Calculated properties

Task: estimate the r²SCAN+rVV10 result for orthorhombic KCuUTe$_{3}$ (#63).
Answer: band centre from the valence band top (filled shells, U 5f) -0.51 eV, electrons per atom (filled shells, Te 5s) 1.7, band centre from the valence band top (filled shells, Te 5s) -10.64 eV, electrons per atom (filled shells, Te 5p) 4.5 and band centre from the valence band top (filled shells, Te 5p) -2.22 eV

Q: What does r²SCAN+rVV10 give for TlFeSe2 (C2/m)?
A: The band centre from the valence band top (filled shells, Se 4p) is -2.53 eV.

Q: What does r2SCAN give for ThH2S (Pmmn, orthorhombic)?
A: The band centre from the valence band top (filled shells, S 3p) is -2.18 eV.

Q: What does r²SCAN+rVV10 give for cubic Cs$_{2}$AgErCl$_{6}$ (#225)?
A: The band centre from the valence band top (filled shells, Cl 3p) is -2.28 eV.

Task: estimate the r²SCAN+U+rVV10 result for trigonal RbTlVI$_{6}$ (#149).
Answer: band centre from the valence band top (filled shells, V 3d) -0.82 eV, electrons per atom (filled shells, I 5p) 5.3 and band centre from the valence band top (filled shells, I 5p) -1.79 eV

Q: What does r²SCAN+rVV10 give for monoclinic Cs$_{2}$Au$_{2}$P$_{2}$S$_{6}$ (#12)?
A: The band centre from the valence band top (filled shells, S 3p) is -2.48 eV.

Q: What does r²SCAN+rVV10 give for cubic TlAg$_{3}$HfTe$_{4}$ (#215)?
A: The band centre from the valence band top (filled shells, Hf 5d) is -2.22 eV, the electrons per atom (filled shells, Te 5s) is 1.8, the band centre from the valence band top (filled shells, Te 5s) is -10.86 eV, the electrons per atom (filled shells, Te 5p) is 4.6 and the band centre from the valence band top (filled shells, Te 5p) is -2.27 eV.

Q: What does r²SCAN+rVV10 give for tetragonal CdIn$_{2}$Se$_{4}$ (#121)?
A: The band centre from the valence band top (filled shells, Se 4p) is -2.02 eV.

Task: estimate the r2SCAN result for Ga2SbS4 (P4/nnc).
Answer: band centre from the valence band top (filled shells, Sb 5p) -2.89 eV, electrons per atom (filled shells, S 3p) 4.6 and band centre from the valence band top (filled shells, S 3p) -2.57 eV

Task: estimate the r2SCAN result for Ag2Hg7P8Br6 (C2/m).
Answer: band centre from the valence band top (filled shells, Br 4p) -2.16 eV

Task: estimate the r²SCAN+rVV10 result for monoclinic Rb$_{2}$AgYCl$_{6}$ (#14).
Answer: band centre from the valence band top (filled shells, Cl 3p) -2.25 eV

Q: What does r²SCAN+rVV10 give for monoclinic La$_{2}$YScSe$_{6}$ (#14)?
A: The band centre from the valence band top (filled shells, Se 4p) is -2.07 eV.